r²SCAN+D3(BJ) run on Re3NbS5Se3 (P3m1) finished: unit cell volume (Z = 1) = 231.6 Å³
DFT-HSE06 run on BeWO4 (P6422) finished: unit cell volume (Z = 3) = 289.1 Å³
PBE+D3(BJ) run on Sn4S2Te5Se (Pm) finished: unit cell volume (12 atoms) = 329.2 Å³
DFT-r2SCAN run on SrNi2Pb2 (I4/mmm) finished: unit cell volume (Z = 2) = 231.1 Å³
DFT-HSE06 run on AgAlTeS (I212121) finished: unit cell volume (16 atoms) = 414.2 Å³, volume per atom = 25.89 Å³
r²SCAN+rVV10 run on YbAu3 (Pmmn) finished: unit cell volume (8 atoms) = 153.4 Å³, volume per atom = 19.18 Å³
PBE0 run on KLu(CO3)2 (C2/c) finished: unit cell volume = 512.4 Å³, number of atoms in the cell = 40
DFT-r2SCAN run on TlHgBr3 (Pm-3m) finished: unit cell volume (Z = 1) = 169.4 Å³
DFT-r2SCAN run on LiLa2Mg16 (R3m) finished: unit cell volume (hexagonal axes) = 1408 Å³, number of atoms in the cell = 57
SevenNet-0 (machine-learned potential) run on Ca2BiF (P4/nmm) finished: unit cell volume = 202.1 Å³, number of atoms in the cell = 8
r²SCAN+U run on Fe23O25 (P-1) finished: unit cell volume = 496.3 Å³, number of formula units Z = 1
AM05 run on magnesium oxide finished: unit cell volume (Z = 4) = 76.61 Å³
DFT-r2SCAN run on MgBe4N3 (P-31m) finished: unit cell volume (16 atoms) = 122.6 Å³
PET-OMAD-S (machine-learned potential) run on CdMg3SSe3 (R3m) finished: unit cell volume (hexagonal axes) = 616.6 Å³, number of atoms in the cell = 24
PET-OMAD-S (machine-learned potential) run on Cs2HgGeSe4 (I-42m) finished: unit cell volume = 501.8 Å³, number of atoms in the cell = 16
DFT-PBEsol run on HfZr2Cr2N5 (C2/m) finished: unit cell volume (Z = 2) = 211.8 Å³, volume per atom = 10.59 Å³